intermetallic LaScPt (space group P4/nmm) by DFT (r2SCAN) => volume of the unit cell 149.8 Å³, number of atoms in the cell 6
chromium platinum nitride Cr3PtN (space group P-4m2) by DFT (r2SCAN) => volume of the unit cell (5 atoms) 61.90 Å³